First-principles data

crystal  space group  functional  result
ordered In₀.₇₅Al₀.₂₅P  #156  PET-OMAD-S (machine-learned potential)  entropy at 298.15 K 59.84 J/(mol K)
Pd₃Lu  #221  PET-OMAD-S (machine-learned potential)  lowest optical phonon at the zone centre (negative if imaginary) 119.4 cm⁻¹; mean linear thermal expansion coefficient at 300 K 8.594 10⁻⁶/K; mean Grüneisen parameter at 300 K 1.594; heat capacity at constant pressure at 300 K 98.32 J/(mol K); entropy at 298.15 K 164.16 J/(mol K)
ScBC  #194  r²SCAN, quasi-harmonic to first order, at constant pressure  heat capacity at constant pressure at 300 K by r2SCAN 46.2 J/(mol K)
Lu₂GeTe₄  #227  PBEsol, harmonic, at constant volume  harmonic heat capacity at 298 K by PBEsol 170.8 J/(mol K)